{"formula": "Sc₂Co₂Si", "sg": "C2/c, #15", "xc": "hybrid DFT (HSE06)", "calculated band gap [eV]": 0.00}
{"formula": "TlGaCl₆", "sg": "C2, #5", "xc": "HSE06+D3", "calculated band gap [eV]": 3.70}
{"formula": "Sr₆YAl(BO₃)₆", "sg": "R-3, #148", "xc": "DD-RSH-CAM with spin-orbit coupling", "calculated band gap [eV]": 8.89}
{"formula": "NaReCl₆", "sg": "R-3, #148", "xc": "r2SCAN+D3(BJ)-ATM", "calculated band gap [eV]": 0.00}